Simulation summary

Within r²SCANh, AlZnNaN₂ (No. 156) is found to have a net moment m per formula unit of 0.00 μ_B.

Within r²SCAN+rVV10, Ga₂BaI₄ (No. 139) is found to have a net moment m per formula unit of 0.00 μ_B.

ZnRuNa₂H₆ (No. 225) was studied in r²SCAN, where its net moment m per formula unit equals 0.00 μ_B.

hexagonal Pt₂Si was studied in r²SCAN, where its net moment m per formula unit equals 0.00 μ_B.

Sc2Tl (P63/mmc) was studied in r²SCAN, where its net moment m per formula unit equals 0.00 μ_B.

Al₃Rh₄Mg (No. 229) was studied in GGA-PBEsol, where its net moment m per formula unit equals 0.00 μ_B.

quartz-type BAsO4 (P3121) was studied in GGA-PBEsol, where its net moment m per formula unit equals 0.00 μ_B.

Within LDA, PtVSr₂O₆ (No. 123) is found to have a net moment m per formula unit of 0.00 μ_B.

NaGeTaO₅ (No. 15) was studied in HSE06, where its net moment m per formula unit equals 0.00 μ_B.

YLiI₃ (No. 11) was studied in r²SCAN+rVV10, where its net moment m per formula unit equals 0.00 μ_B.

Within r²SCAN, Ac4Be3O9 (R3) is found to have a net moment m per formula unit of 0.00 μ_B.

NiPtCoMn (No. 47) was studied in GGA-PBEsol (remark: another spin order may be lower), where its net moment m per formula unit equals 4.62 μ_B.